Computed values

compound; symmetry; method; average Bader charge of Sr [e]; average Bader charge of Gd [e]; average Bader charge of W [e]; average Bader charge of O [e]
Sr₂GdWO₆; C2/m; r2SCAN+U; 1.62; 2.11; 2.87; -1.37